{"compound": "CuGaSeTe", "space_group": "I2₁2₁2₁", "system": "+2.4% (100) biaxial strain", "method": "DFT-PBEsol", "V/N [Å³/atom]": 24.5}